Calculated properties

| Compound | Space group | Functional | Remark | Total magnetic moment [μB per formula unit] |
|---|---|---|---|---|
| Mg2RhCu3 | P6_3/mmc | r2SCAN | - | 0.00 |
| SmVO3 | Pnma | r2SCAN | other calculations of this phase find no net moment | 7.0 |
| Nb7MoN12 | Pm | r2SCAN | - | 0.00 |
| Ti2VTeSe4 | P-1 | r2SCAN+rVV10 | the magnetic order is undecided | 0.00 |
| MoF3 (molybdenum(III) fluoride) | R-3c | PBEsol | - | 0.00 |
| La6TcO12 | R-3 | r2SCAN | the magnetic order is undecided | 1.00 |
| Pd3Zn4 | Immm | r2SCAN | - | 0.00 |
| Ca4N2S | Cmcm | r2SCAN | - | 0.00 |
| C10H12CoN2O6S | C2/c | r2SCAN+rVV10 | - | 0.00 |
| Ti2Ni-type Hf2Ni | - | r2SCAN | - | 0.00 |
| ZnB2C8N8 | P-3m1 | r2SCAN+rVV10 | - | 0.00 |
| LuFeNO | P4/mmm | r2SCAN+rVV10 | another spin order may be lower | 4.0 |
| TlYSe2 | R-3m | r2SCAN+rVV10 | - | 0.00 |
| Sr3Zr2RuO9 | P-3m1 | PBEsol | another spin order may be lower | 2.00 |
| LuMn5Bi6 | C2/m | r2SCAN | - | 19.96 |
| Cs3LaBr6 | R3 | r2SCAN0 | - | 0.00 |
| NaAgSe | P6_3mc | r2SCAN | - | 0.00 |
| Ni2Ge3O8 | P2_1/c | r2SCAN+U | - | 0.00 |
| TaMnZnAl9 | P-6m2 | PBE | another spin order may be lower | 1.76 |
| MoSe2 (molybdenum(IV) selenide) | Pa-3 | AM05 | another spin order may be lower | 1.94 |
| HfV2O6 | C222 | r2SCAN | another spin order may be lower | 2.00 |
| (OF2)(PF5) | P1 | r2SCAN+rVV10 | - | 0.00 |
| Y2Co2Ni15 | P6_3/mmc | r2SCAN | - | 11.42 |
| SrMn2As2 | P-3m1 | BLYP | in its own antiferromagnetic order | 0.00 |